Calculated properties

[r2SCAN] tetragonal lanthanum silver aluminum silicide LaAgAl2Si in I4mm, no. 107: E_hull = 0.0 meV/atom, cohesion energy = 4.22 eV per atom, DOS(EF) = 0.35 per eV per atom, γ_band = 4.10 mJ/(mol K²), density ρ = 5.42 g/cc
[r2SCAN] rhombohedral magnesium titanium niobium nitride Mg4TiNb3N8 in R-3m, no. 166: E_hull = 67 meV/atom, cohesion energy = 5.63 eV per atom, DOS(EF) = 0.27 per eV per atom, γ_band = 10.4 mJ/(mol K²), density ρ = 5.41 g/cc
[r2SCAN] orthorhombic lanthanum indium germanide La2In2Ge in Cmcm, no. 63: E_hull = 35 meV/atom, cohesion energy = 4.06 eV per atom, DOS(EF) = 0.45 per eV per atom, γ_band = 5.35 mJ/(mol K²), density ρ = 6.70 g/cc
[r2SCAN] Sr2Ru2GeSi in P4mm: E_hull = 25 meV/atom, cohesion energy = 4.71 eV per atom, DOS(EF) = 0.26 per eV per atom, γ_band = 3.66 mJ/(mol K²), density ρ = 5.66 g/cc
[r2SCAN] NiPt12Zn3 in P4/mmm: E_hull = 2 meV/atom, cohesion energy = 5.13 eV per atom, DOS(EF) = 0.86 per eV per atom, γ_band = 32.3 mJ/(mol K²), density ρ = 18.39 g/cc, SOC-corrected formation energy = -0.279 eV per atom
[r2SCAN] Ca6Ni2Cu in Immm: E_hull = 86 meV/atom, cohesion energy = 2.85 eV per atom, DOS(EF) = 0.65 per eV per atom, γ_band = 13.77 mJ/(mol K²), density ρ = 2.81 g/cc
[r²SCAN+rVV10] monoclinic thallium protactinium neptunium selenide Tl2PaNpSe4 in P2/m, no. 10: E_hull = 74 meV/atom, cohesion energy = 4.65 eV per atom, DOS(EF) = 0.36 per eV per atom, γ_band = 6.72 mJ/(mol K²), density ρ = 8.41 g/cc, SOC-corrected formation energy = -1.177 eV per atom
[PBEsol+DMFT] rhombohedral intermetallic BaLa2Co in R3m, no. 160: electronic specific-heat coefficient γ = 9.380 mJ/(mol K²)